Calculated properties

When substitutional Mo on the Si site in Ti3C2Si (space group #194) (1 in 8) is calculated with r²SCAN, the substitution energy is 2.4 eV.
We ran r2SCAN+rVV10+SOC on Pt substituting for Ag in TiMo5IrAg (space group Pmm2) (1 in 4) and found that its substitution energy is -2.3 eV.